compound; symmetry; method; remark; RPBE energy of H2 fragments coadsorbed on neighboring sites [eV]
Fe3Pd4(001) surface; I4/mmm, tetragonal; RPBE; on (001), next to Fe and Pd; -0.25